First-principles data

Pd2GeS6 (C2/m, #12) was studied in r²SCAN+D3(BJ), where its calculated lowest direct bandgap equals 0.955 eV.
ordered Sn0.25Si0.75 (Pmmn, #59) (-0.75% biaxial strain in the (010) plane) was studied in OFR2, where its calculated lowest direct bandgap equals 0.511 eV.
Sr2MgBN3 (P4/mmm, #123) was studied in HSE06, where its calculated lowest direct bandgap equals 1.657 eV.
Pb3H4Br2 (P-3m1) was studied in HSE06, where its calculated lowest direct bandgap equals 2.933 eV, its modulus of rigidity (Hill average) equals 5.42 GPa, its isotropic Young's modulus in the Voigt–Reuss–Hill (VRH) scheme equals 13.74 GPa, its elastic tensor component C11 equals 38.90 GPa, its elastic tensor component C12 equals 14.18 GPa and its elastic tensor component C13 equals 2.89 GPa.
LiBeAs (P6_3mc, #186) was studied in HSE06, where its calculated lowest direct bandgap equals 2.519 eV.
AuCu2PS4 (I-42m, #121) was studied in GW (G₀W₀@PBE), where its calculated lowest direct bandgap equals 1.536 eV.
Within r2SCAN, Zn2GaBiO6 (R3, #146) is found to have a calculated lowest direct bandgap of 0.708 eV.
ordered Rb0.5K0.5PbP (P3m1, #156) (on the lattice of RbKPb2As2) was studied in r2SCAN, where its calculated lowest direct bandgap equals 0.906 eV.